Computed values

crystal, symmetry, case, functional, ΔE_F* (r2SCAN) [eV]
AuPtTi4C3 (001), P21/m, slab: large, DFT (r2SCAN), 0.32